DFT results

1. PdICl (space group P21/c): rev-vdW-DF2 net magnetic moment 0.00 μB/formula unit
2. Heusler NbCo₂Al: SOGGA magnetic moment per formula unit 1.99 μB
3. GdPdBi (space group F4̄3m): r2SCAN+D3 (remark: in its own antiferromagnetic order) magnetic moment 0.00 μB per formula unit
4. BeAl₂VO₆ (space group P2₁2₁2₁): r2SCAN+U (remark: the magnetic order is undecided) total magnetization 1.0 μB per formula unit
5. La3Ga8 (space group Immm): r²SCAN total magnetic moment 0.00 μB per formula unit
6. KAg₂Cl₃ (space group Immm): r2SCAN+rVV10 total spin moment per formula unit 0.00 μB
7. MgCd2CuO4 (space group Amm2): PBE (remark: another spin order may be lower) total spin moment per formula unit 1.01 μB
8. NaAg₂TaO₄ (space group P2/c): r²SCAN total magnetization 0.00 μB per formula unit
9. Cs2RuBr6 (space group Fm-3m): LDA (remark: other calculations of this phase find no net moment) total magnetic moment 2.00 μB per formula unit
10. NaAlGe₂O₆ clinopyroxene: r²SCAN magnetic moment per formula unit 0.00 μB
11. Y₂CoSi₂ (space group C2/m): r²SCAN (remark: the magnetic order is undecided) net magnetic moment 1.31 μB/formula unit
12. NiTcF₆ (space group R3̄): r2SCAN+U magnetic moment 1.00 μB/formula unit
13. Ti₅₃PdC₂₇N₂₇ (space group P1): r²SCAN magnetic moment 0.00 μB per formula unit
14. TaV₃Mn₄Co₈ (space group Pm3̄m): r²SCAN (remark: another spin order may be lower) total magnetic moment per formula unit 23.87 μB
15. Ac5Ni2Pd2In (space group P2/m): r²SCAN total magnetic moment per formula unit 0.00 μB
16. CsGaSe₃ (space group P2₁/c): PBE total magnetic moment per formula unit 0.00 μB
17. Fe₃Ga (space group Cmcm): r²SCAN (remark: another spin order may be lower) magnetic moment 7.20 μB/formula unit
18. PbLaFeSnO₆ (space group Pc): HSE06 (remark: not the ground state) net magnetic moment 5.0 μB per formula unit
19. Au₂ReCl₆ (space group P2₁/m): r2SCAN+rVV10 net magnetic moment 2.77 μB/formula unit
20. CsWN₂ (space group Fd3̄m): r²SCAN net magnetic moment 0.00 μB/formula unit
21. Ca₂YNpO₆ (space group R3): r²SCAN magnetic moment 2.0 μB per formula unit
22. Lu2WO6 (space group P2/c): HSE06 total magnetic moment per formula unit 0.00 μB
23. SrCo2P3 (space group P21/c): PBE total spin moment per formula unit 0.34 μB
24. Ba₆Zn₂Ta₃WO₁₈ (space group I4/mmm): r²SCAN magnetic moment 0.00 μB per formula unit